| compound | symmetry | functional | remark | result |
|---|---|---|---|---|
| Se2S | #4 | r²SCAN+D3(BJ) | - | cell volume 161.5 Å³; number of atoms in the cell 6 |
| HfZr4Zn | #123 | GGA-PBEsol | - | cell volume (6 atoms) 124.4 Å³ |
| TaSnS2Se2 | #6 | PBE+D3(BJ) | - | cell volume (6 atoms) 137.7 Å³ |
| SrPdB2O5 | #1 | r²SCAN | - | cell volume (9 atoms) 110.4 Å³ |
| K2NaInF6 | I4/m | r²SCAN | - | cell volume (Z = 2) 308.2 Å³; volume per atom 15.41 Å³ |
| Bi2O3 | #227 | r²SCAN+rVV10 | - | cell volume (Z = 16) 1402 Å³ |
| ordered AgAlTe1.5S0.5 | #5 | r²SCAN+rVV10 | - | cell volume 441.9 Å³; number of atoms in the cell 16 |
| ordered Mg0.2Zn0.8S | #160 | GGA-PBE | - | cell volume (hexagonal axes) 622.5 Å³; number of atoms in the cell 30 |
| K2NaH2F | #8 | r²SCAN | - | cell volume 442.4 Å³; number of formula units Z 4 |
| ordered Mg0.5Cd0.25Zn0.25Se | #160 | HSE | - | cell volume (hexagonal axes) 628.8 Å³; number of atoms in the cell 24; volume per atom 26.20 Å³ |
| Zr2TiO6 | P21/c | r²SCAN | - | cell volume (Z = 4) 402.1 Å³ |
| Lu2Mn3NiGa4 | #21 | GGA-PBEsol | not the ground state | cell volume (Z = 2) 318.4 Å³ |